First-principles data

## TaZnO₃ in P1̄
derived from HSE06, and from the Bethe-Salpeter equation (on r2SCAN's bands, from G0W0's gap), with any spin-orbit correction results
spin-orbit-corrected transition energy of the lowest dipole-allowed exciton: 2.95 eV